We ran r2SCAN+rVV10 on C3 Sc4 (I4̄3d) and found that its magnetic moment per formula unit is 0.00 μB. We ran r2SCAN on C4 Cr1 Nb2 Ti1 (C2/m) (remark: another spin order may be lower) and found that its magnetic moment per formula unit is 2.05 μB.